{"formula": "Rb₂AgAsS₄", "sg": "P1̄", "case": "n-type conduction", "xc": "HSE06+SOC", "thermoelectric power (TEP) at 900 K with doping of 1e+18 per cubic centimetre [μV/K]": -629, "thermoelectric power (TEP) at 900 K with doping of 1e+19 per cubic centimetre [μV/K]": -432, "thermoelectric power (TEP) at 900 K with doping of 1e+20 per cubic centimetre [μV/K]": -247, "thermoelectric power (TEP) at 900 K with doping of 1e+21 per cubic centimetre [μV/K]": -104}
{"formula": "Sr₃LaV₃O₁₀", "sg": "P4/mmm", "case": "neutral vanadium vacancy defect", "xc": "r2SCAN", "ΔM_tot per vacancy [μB]": -2.68}
{"formula": "Ba₂Rh₂Zn", "sg": "Immm", "xc": "r2SCAN", "plasma frequency ω_p [eV]": 3.53, "rms band velocity at the Fermi level [×10⁵ m/s]": 5.64, "λ × ρ_0 [×10⁻¹⁶ Ω m²]": 23.5, "smallest intraband plasma frequency [eV]": 3.07, "largest principal value of ω_p [eV]": 4.03, "ρλ along the most favorable axis [×10⁻¹⁶ Ω m²]": 18.8}
{"formula": "Cd3O2Cl2", "sg": "P21/c", "case": "holes", "xc": "HSE06+SOC", "thermoelectric power (TEP) at 900 K with doping of 1e+18 per cubic centimetre [μV/K]": 788, "thermoelectric power (TEP) at 900 K with doping of 1e+19 per cubic centimetre [μV/K]": 589, "thermoelectric power (TEP) at 900 K with doping of 1e+20 per cubic centimetre [μV/K]": 392, "thermoelectric power (TEP) at 900 K with doping of 1e+21 per cubic centimetre [μV/K]": 203}
{"formula": "Zn3WN4", "sg": "I-42m", "xc": "r2SCAN", "remark": "signs depend on the cell's orientation", "piezoelectric strain tensor component d14 [pC/N]": -3.5, "piezoelectric strain tensor component d36 [pC/N]": -4.2}
{"formula": "Pt₂Si", "sg": "P31m", "case": "Al dopant on a Pt site (11-fold site), on 1 of 18 sublattice sites", "xc": "r2SCAN", "electronic DOS in a window of about ±0.4 eV centered on the Fermi energy [states/eV per atom]": 0.190}
{"formula": "tetragonal Rb₂KInF₆", "case": "Pb dopant on an In site, on 1 of 4 sublattice sites", "xc": "PBE0", "calculated largest spacing between adjacent energy levels near the Fermi level [eV]": 3.303, "calculated HOMO-LUMO gap [eV]": 2.220, "total spin magnetic moment of the cell [μB]": 1, "largest local magnetic moment (spin contribution) [μB]": 0.254}
{"formula": "CuHg2BSe4", "sg": "I-4", "case": "electrons", "xc": "r²SCAN+SOC", "remark": "The undoped crystal's own electrons and holes change the coefficient by 10 μV/K or more up to 10¹⁸ per cm³ at 300 K, up to 10¹⁸ at 600 K and up to 10¹⁹ at 900 K, and the second set's often at heavier doping and lower temperature too. Those values hang on the gap, and on giving electrons and holes the same relaxation time. r2SCAN usually makes a gap too narrow", "thermoelectric power (TEP) at 600 K with doping of 1e+18 per cubic centimetre [μV/K]": -85, "thermoelectric power (TEP) at 600 K with doping of 1e+19 per cubic centimetre [μV/K]": -96}
{"formula": "Y₆Pt₅Ag", "sg": "Immm", "xc": "r2SCAN", "unscreened Drude plasma frequency ħω_p [eV]": 5.37, "smallest principal value of unscreened ħω_p [eV]": 4.93, "lowest plasmon energy [eV]": 10.84, "plasmonic quality factor −ε_1/ε_2 at 633 nm": 0.48, "total solar absorptance of an opaque surface [%]": 39, "visible light transmission (VLT) through a 10 nm film [%]": 48}
{"formula": "CsLi₂BiBr₆", "sg": "R3̄", "case": "+0.5% (101̄0) biaxial strain", "xc": "r2SCAN", "total (electronic + ionic) dielectric constant": 9}
{"formula": "C₆H₁₈O₈P₂Zn", "sg": "C2/c", "case": "p-type conduction", "xc": "r²SCAN+SOC", "(S²σ/τ)_max at room temperature [×10¹⁰ W/(m K² s)]": 21, "(S²σ/τ)_max at T = 600 K [×10¹⁰ W/(m K² s)]": 22, "(S²σ/τ)_max at T = 900 K [×10¹⁰ W/(m K² s)]": 22}
{"formula": "HfTiMnNiSi₂ (101)", "sg": "P2₁/m", "xc": "r²SCAN+rVV10", "work function Φ [eV]": 4.1}
{"formula": "CaMnPtGe₂", "sg": "I4̄m2", "xc": "r2SCAN", "D(E_F) with spin-orbit interaction [per eV per atom]": 0.33}
{"formula": "Mo₂Ga₂C", "sg": "P6₃/mmc", "xc": "r²SCAN with the coupling to phonons", "r2SCAN Sommerfeld coefficient [mJ/(mol K²)]": 5.32}
{"formula": "ZrP2S6", "sg": "Fdd2", "xc": "r²SCAN+rVV10", "energy above the ground-state hull [meV/atom]": 16, "atomization energy per atom [eV/atom]": 4.28, "volumetric mass density [g/cm^3]": 2.41}
{"formula": "Ag₂Cu₂FeGa₃Se₈", "sg": "P4̄m2", "xc": "r2SCAN", "shear modulus of elasticity [GPa]": 21, "modulus of elasticity [GPa]": 56}
{"formula": "C₂H₁₄CuF₈N₂O₄V₂", "sg": "P1̄", "xc": "r²SCAN+U+rVV10", "mean N on-site force constant [N/m]": 1001, "mean H on-site force constant [N/m]": 250, "mean Cu on-site force constant [N/m]": 236, "mean V on-site force constant [N/m]": 569, "mean C on-site force constant [N/m]": 856, "mean O on-site force constant [N/m]": 426}
{"formula": "RbNa₂PO₄", "sg": "I4̄2m", "xc": "r2SCAN", "heat of formation [eV/atom]": -2.4}
{"formula": "RbKGeTeSe₂", "sg": "C2/m", "xc": "r²SCAN+rVV10", "⟨q_Bader⟩(Rb) [e]": 0.81, "⟨q_Bader⟩(K) [e]": 0.84, "⟨q_Bader⟩(Ge) [e]": 0.79, "⟨q_Bader⟩(Te) [e]": -0.55, "⟨q_Bader⟩(Se) [e]": -0.94}
{"formula": "Sr₂CoSnO₆", "sg": "P4/mmm", "xc": "r²SCAN+U", "first-neighbor distance r(Co–O) [Å]": 1.82, "first-neighbor distance r(Sn–O) [Å]": 2.00, "first-neighbor distance r(Sr–O) [Å]": 2.67}
{"formula": "Ag₇Pb₃", "sg": "C2/m", "xc": "r2SCAN", "a [Å]": 15.81, "lattice parameter b [Å]": 4.331, "c lattice constant [Å]": 6.236, "volumetric mass density [g/cm^3]": 10.99, "mean nearest-neighbour distance [Å]": 2.989, "angle between the a and c axes of the conventional cell [degrees]": 103.0}
{"formula": "InGa2Te3", "sg": "C2/m", "xc": "r²SCAN+rVV10", "in-plane m_e* [m₀]": 0.29, "electron density-of-states effective mass [m₀]": 0.57, "CB effective density of states at room temperature [per cm³]": 1.1e+19, "ΔE to next CB [eV]": 0.02, "hole eff. mass [m₀]": 0.60, "in-plane hole mass [m₀]": 0.71}
{"formula": "V3In2Sn5", "sg": "Amm2", "xc": "r2SCAN", "heat of formation [eV/atom]": 0.0}
{"formula": "Hg₅SeS₄", "sg": "P3m1", "xc": "r²SCAN+rVV10", "5d-projected local density of states at the Fermi level per eV per mercury atom": 0.002, "4p-projected local density of states at the Fermi level per eV per selenium atom": 0.054, "3p-projected local density of states at the Fermi level per eV per sulfur atom": 0.005}